DFT results

cubic CCo$_3$Zn in Pm$\bar{3}$m by PBEsol → cell volume V (5 atoms) 50.07 Å³
trigonal ordered Cd$_{0.875}$Hg$_{0.125}$Se in P3m1 by Stillinger-Weber (force field) → unit cell volume 443.8 Å³, number of atoms in the cell 16, volume per atom 27.74 Å³
hexagonal In$_2$Se$_5$Zn$_2$ in P6$_3$/mmc by r2SCAN+rVV10 → cell volume V 475.4 Å³, number of formula units Z 2
orthorhombic Fe$_3$Ga$_2$InNb$_3$Ni$_3$ in Imm2 by r2SCAN+rVV10 → cell volume 326.0 Å³, number of formula units Z 2
cubic HgReTi$_2$ in Fm$\bar{3}$m by r2SCAN+rVV10 → cell volume (Z = 4) 260.8 Å³, volume per atom 16.30 Å³
MnVO4 in C2/m by r2SCAN+U → cell volume 285.6 Å³, number of atoms in the cell 24
monoclinic CuTa$_2$Te$_4$ in P2$_1$/m by PBEsol → conventional cell volume (Z = 2) 327.9 Å³
triclinic C$_{22}$H$_{15}$F$_2$O$_6$P in P1 by rVV10 → conventional cell volume 499.2 Å³, number of atoms in the cell 46
AuPd2In3 in P4/mmm by SG4 → unit-cell volume (6 atoms) 107.3 Å³
tetragonal NS$_3$Y$_4$ in I4/mmm by PBEsol → volume of the unit cell (Z = 2) 304.3 Å³
rhombohedral Mo$_2$Nb$_3$Ta$_2$ in R$\bar{3}$m by r²SCAN → unit cell volume (hexagonal axes, Z = 3) 361.7 Å³
AlB3N4 in Pmm2 by rev-vdW-DF2 → unit cell volume 82.92 Å³, number of atoms in the cell 8